First-principles data

formula & space group & method & result \\
\hline
monoclinic intermetallic Rh2Pd2Pt3 & C2/m & r2SCAN & mean Bader charge (Rh) 0.20 e; mean Bader charge (Pd) 0.09 e; mean Bader charge (Pt) -0.19 e \\
monoclinic yttrium bismuth oxide Y2Bi2O7 & Cm & r2SCAN & mean Bader charge (Y) 2.26 e; mean Bader charge (Bi) 2.20 e; mean Bader charge (O) -1.27 e \\
triclinic RbNpI2Br6 & P-1 & r²SCAN+rVV10 & mean Bader charge (Rb) 0.87 e; mean Bader charge (Np) 2.14 e; mean Bader charge (I) -0.03 e; mean Bader charge (Br) -0.49 e \\
monoclinic intermetallic Ca2Ag3Al2 & C2/m & r2SCAN & mean Bader charge (Ca) 1.37 e; mean Bader charge (Ag) -1.15 e; mean Bader charge (Al) 0.36 e \\
trigonal yttrium carbide Y3C2 & P-3m1 & r²SCAN+rVV10 & mean Bader charge (Y) 1.53 e; mean Bader charge (C) -2.29 e \\
Cu4Au3Zn & Immm & r2SCAN & mean Bader charge (Cu) 0.23 e; mean Bader charge (Au) -0.51 e; mean Bader charge (Zn) 0.62 e \\
cubic intermetallic BaSrPd4 & F-43m & r2SCAN & mean Bader charge (Ba) 1.15 e; mean Bader charge (Sr) 1.35 e; mean Bader charge (Pd) -0.62 e \\
Sc3Fe2Ge3 & Cmcm & r2SCAN & mean Bader charge (Sc) 1.52 e; mean Bader charge (Fe) -0.29 e; mean Bader charge (Ge) -1.32 e \\
Ba2Sr3Ca4 & C2/m & r2SCAN & mean Bader charge (Ba) 0.52 e; mean Bader charge (Sr) 0.48 e; mean Bader charge (Ca) -0.62 e \\
orthorhombic intermetallic BaMg4In & Cmcm & r2SCAN & mean Bader charge (Ba) 1.04 e; mean Bader charge (Mg) 0.49 e; mean Bader charge (In) -2.98 e \\
monoclinic intermetallic LaYNi & P21/m & r2SCAN & mean Bader charge (La) 0.57 e; mean Bader charge (Y) 1.18 e; mean Bader charge (Ni) -1.75 e \\
tetragonal intermetallic Sc2MgFe & P4/mmm & r2SCAN & mean Bader charge (Sc) 1.22 e; mean Bader charge (Mg) -0.12 e; mean Bader charge (Fe) -2.32 e \\
monoclinic cesium sodium arsenide Cs2NaAs7 & P21/c & r²SCAN+rVV10 & mean Bader charge (Cs) 0.77 e; mean Bader charge (Na) 0.83 e; mean Bader charge (As) -0.34 e \\
orthorhombic scandium zinc nitride Sc3ZnN & Cmcm & r2SCAN & mean Bader charge (Sc) 1.37 e; mean Bader charge (Zn) -2.08 e; mean Bader charge (N) -2.04 e \\
orthorhombic strontium zinc tin oxide Sr2ZnSnO5 & Cmc21 & r2SCAN & mean Bader charge (Sr) 1.59 e; mean Bader charge (Zn) 1.23 e; mean Bader charge (Sn) 2.43 e; mean Bader charge (O) -1.37 e \\
CaCu2Al4 & Pnma & r2SCAN & mean Bader charge (Ca) 1.36 e; mean Bader charge (Cu) -2.46 e; mean Bader charge (Al) 0.89 e \\
monoclinic Nb2NiTe2Se4 & C2/m & r²SCAN+rVV10 & mean Bader charge (Ni) 0.20 e; mean Bader charge (Nb) 1.55 e; mean Bader charge (Te) -0.33 e; mean Bader charge (Se) -0.66 e \\
Y2MnNi4Ge3 & P-4m2 & r2SCAN & mean Bader charge (Y) 1.75 e; mean Bader charge (Mn) 0.45 e; mean Bader charge (Ni) -0.61 e; mean Bader charge (Ge) -0.50 e \\
Mg2FeMoO6 & P1 & r²SCAN+U & mean Bader charge (Mg) 1.76 e; mean Bader charge (Fe) 1.51 e; mean Bader charge (Mo) 2.89 e; mean Bader charge (O) -1.32 e \\
orthorhombic intermetallic CaFe6Al6 & Immm & r2SCAN & mean Bader charge (Ca) 1.27 e; mean Bader charge (Fe) -1.13 e; mean Bader charge (Al) 0.92 e \\
tetragonal intermetallic MgAu4 & I4/m & r2SCAN & mean Bader charge (Mg) 1.66 e; mean Bader charge (Au) -0.41 e \\
orthorhombic calcium copper oxide CaCuO2 & Pnma & r²SCAN+U & mean Bader charge (Ca) 1.56 e; mean Bader charge (Cu) 1.08 e; mean Bader charge (O) -1.32 e \\
orthorhombic sodium gallium fluoride Na2GaF5 & Cmcm & r2SCAN & mean Bader charge (Na) 0.91 e; mean Bader charge (Ga) 2.20 e; mean Bader charge (F) -0.80 e \\
orthorhombic silver copper fluoride Ag4Cu3F10 & Immm & r²SCAN+U & mean Bader charge (Ag) 0.81 e; mean Bader charge (Cu) 1.45 e; mean Bader charge (F) -0.76 e \\
hexagonal intermetallic Zr4Ga3 & P6/mmm & r2SCAN & mean Bader charge (Zr) 0.71 e; mean Bader charge (Ga) -0.95 e \\
hexagonal close-packed Pt & - & r2SCAN & mean Bader charge (Pt) 0.00 e \\
LaRuGa6 & P4/mmm & r2SCAN & mean Bader charge (La) 1.44 e; mean Bader charge (Ru) -0.96 e; mean Bader charge (Ga) -0.08 e \\
orthorhombic strontium indium arsenide SrIn2As & Amm2 & r²SCAN+rVV10 & mean Bader charge (Sr) 1.39 e; mean Bader charge (In) 0.00 e; mean Bader charge (As) -1.38 e \\
monoclinic intermetallic Ba2RhIn2 & C2/m & r2SCAN & mean Bader charge (Ba) 1.12 e; mean Bader charge (Rh) -1.19 e; mean Bader charge (In) -0.53 e \\
monoclinic yttrium carbide Y4C7 & P21/c & r2SCAN & mean Bader charge (Y) 1.94 e; mean Bader charge (C) -1.11 e \\
monoclinic CsScGeSe3 & P21/m & r²SCAN+rVV10 & mean Bader charge (Cs) 0.80 e; mean Bader charge (Sc) 1.81 e; mean Bader charge (Ge) 0.58 e; mean Bader charge (Se) -1.06 e \\
Nb2WB2 & P4/mbm & r2SCAN & mean Bader charge (Nb) 1.24 e; mean Bader charge (W) -0.03 e; mean Bader charge (B) -1.22 e \\